First-principles data

crystal	symmetry	functional	remark	result
B19 AuTi	-	MS-PBEl	-	unit-cell volume 66.84 Å³; number of formula units Z 2
ScInTe2	C2/m	PET-OMat-S (machine-learned potential)	-	unit-cell volume (Z = 2) 249.3 Å³; volume per atom 31.16 Å³
TiCo	Pm$\bar{3}$m	AM05	doubtful	unit-cell volume 25.28 Å³; number of atoms in the cell 2
uranium trisilicide	Pm$\bar{3}$m	r2SCAN+D3	-	unit-cell volume (Z = 1) 64.00 Å³
ZnNi$_2$Sm	R$\bar{3}$m	PBE	-	unit-cell volume (hexagonal axes, Z = 9) 573.1 Å³
Ge$_3$SiO$_8$	C2/m	r²SCAN	-	unit-cell volume 214.5 Å³; number of atoms in the cell 24; volume per atom 8.940 Å³
YLuNb2O8	Cm	HSE06	-	unit-cell volume (24 atoms) 358.9 Å³; volume per atom 14.96 Å³
AgPd$_6$Ge	P4/mmm	r²SCAN	-	unit-cell volume 121.0 Å³; number of atoms in the cell 8
Y$_6$C$_2$N	C2/m	r²SCAN	-	unit-cell volume (Z = 2) 402.0 Å³
GaSc$_4$N$_5$	R$\bar{3}$m	MACE-MPA-0 (machine-learned potential)	-	unit-cell volume (hexagonal axes) 333.1 Å³; number of formula units Z 3
AgSCO$_3$F$_3$	R$\bar{3}$	SevenNet-l3i5+D3(BJ) (machine-learned potential)	-	unit-cell volume (hexagonal axes, 54 atoms) 793.7 Å³; volume per atom 14.70 Å³
AlCoMn	P4/nmm	r²SCAN	-	unit-cell volume (6 atoms) 68.68 Å³; volume per atom 11.45 Å³
SnSc$_2$CdO$_6$	P$\bar{6}$m2	r²SCAN	-	unit-cell volume (10 atoms) 133.0 Å³; volume per atom 13.30 Å³
CsCl-type table salt	-	r²SCAN	-	unit-cell volume (2 atoms) 41.44 Å³
Cr$_2$ZrSiC$_4$	P3m1	MACE-MPA-0 (machine-learned potential)	-	unit-cell volume 95.98 Å³; number of formula units Z 1; volume per atom 12.00 Å³
NbRhAl2	P4/mmm	r²SCAN	-	unit-cell volume 59.64 Å³; number of atoms in the cell 4; volume per atom 14.91 Å³
Pd$_2$Ti$_2$GeSi	R3m	r²SCAN	-	unit-cell volume (hexagonal axes) 304.9 Å³; number of atoms in the cell 18
tetragonal InTe	I4/mcm	LDA	-	unit-cell volume 481.8 Å³; number of formula units Z 8
SmPtGa3	No. 119	r²SCAN	-	unit-cell volume (Z = 2) 191.6 Å³; volume per atom 19.16 Å³
Hg2Zn2SeSTe2	Pmm2, No. 25	PET-OMAD-S (machine-learned potential)	-	unit-cell volume 436.4 Å³; number of formula units Z 2; volume per atom 27.27 Å³
NaLiCl2	P4/mmm	PBE	-	unit-cell volume 81.44 Å³; number of formula units Z 1; volume per atom 20.36 Å³
Ge$_3$Si	P$\bar{4}$m2	PBE	-	unit-cell volume 91.90 Å³; number of atoms in the cell 4
cubic Al$_3$Pu	-	r²SCAN	-	unit-cell volume 77.16 Å³; number of atoms in the cell 4
AgNi$_2$Rh	P3m1	AM05	-	unit-cell volume (Z = 1) 51.83 Å³; volume per atom 12.96 Å³
NbZr$_2$HfO$_8$	P2/m	PBEsol	-	unit-cell volume (12 atoms) 127.0 Å³
PbCeGe2O8	I-4	r²SCAN	-	unit-cell volume (Z = 2) 281.8 Å³
NbKO$_2$	P6$_3$/mmc	r2SCAN+rVV10	-	unit-cell volume 100.0 Å³; number of atoms in the cell 8
HfTiN2	P-3m1	PET-OMat-S (machine-learned potential)	-	unit-cell volume 44.60 Å³; number of formula units Z 1; volume per atom 11.15 Å³
Al$_3$CuO$_5$	P2$_1$/m	r²SCAN	-	unit-cell volume 681.1 Å³; number of atoms in the cell 72; volume per atom 9.460 Å³
BGa$_3$Al$_3$Sb$_7$	R3m	PBEsol	-	unit-cell volume (hexagonal axes, Z = 3) 1150 Å³; volume per atom 27.38 Å³
mercury(I) fluoride	I4/mmm	rev-vdW-DF2	-	unit-cell volume (8 atoms) 152.1 Å³; volume per atom 19.02 Å³
GeMo2SiSb2	P-4m2	optB86b-vdW	-	unit-cell volume 108.0 Å³; number of formula units Z 1